Calculated properties

## orthorhombic Pt<sub>10</sub>Sr<sub>2</sub>H [Cmm2, orthorhombic]
r²SCAN results
magnetic moment: 0.00 μB per formula unit

## ErBi2O4I [P4/mmm]
GGA-PBE results
remark: 4f moments left out
magnetic moment: 0.00 μB per formula unit

## cubic PtAsS [P2<sub>1</sub>3, cubic]
r²SCAN results
magnetic moment: 0.00 μB per formula unit

## cubic MnCsCl<sub>3</sub>
PBEsol+U results
magnetic moment: 0.00 μB per formula unit